First-principles data

Q: What does r²SCAN give for melt-quenched amorphous In12.9Sn10.9Al9.4Mg5.8O61 (remark: a learned potential made the glass)?
A: The static relative permittivity εr is 12.961.

Task: estimate the r²SCAN result for melt-quenched amorphous SiBN:H (14 at.% Si, 18 at.% B, 37 at.% N and 31 at.% H, 2.515 g/cm3) (remark: a learned potential made the glass).
Answer: static relative permittivity εr 7.14

Task: estimate the r²SCAN result for amorphous Ga87Mg13 oxide (remark: a learned potential made the glass).
Answer: static relative permittivity εr 12.268

Task: estimate the r²SCAN result for melt-quenched amorphous Si26.2B6.7Al2.5O61.4N3.2 (remark: a learned potential made the glass).
Answer: static relative permittivity εr 3.99

Q: What does r²SCAN give for amorphous Zn69Ga22In9 oxide (remark: a learned potential made the glass)?
A: The static relative permittivity εr is 12.452.

Task: estimate the r²SCAN result for melt-quenched amorphous B14.7P9.9Si9.6O65.9 (remark: a learned potential made the glass).
Answer: static relative permittivity εr 4.096

Task: estimate the r²SCAN result for melt-quenched amorphous Ti30.7Hf2.7O66.7 (remark: a learned potential made the glass).
Answer: static relative permittivity εr 30.239

Q: What does r²SCAN give for melt-quenched amorphous Si14.2Al13.5Hf7.8O64.4 (remark: a learned potential made the glass)?
A: The static relative permittivity εr is 8.260.

Q: What does r²SCAN give for amorphous (In0.59Ga0.22Al0.19)2O3 (remark: a learned potential made the glass)?
A: The static relative permittivity εr is 12.931.

Task: estimate the r²SCAN result for amorphous Ge24Se29Te27S20 (remark: a learned potential made the glass).
Answer: static relative permittivity εr 11.037

Q: What does r²SCAN give for melt-quenched amorphous Ta24.6Te4.7O70.8 (remark: a learned potential made the glass)?
A: The static relative permittivity εr is 20.532.

Q: What does r²SCAN give for melt-quenched amorphous Al20.6Hf15Sr1.9O62.6 (remark: a learned potential made the glass)?
A: The static relative permittivity εr is 13.101.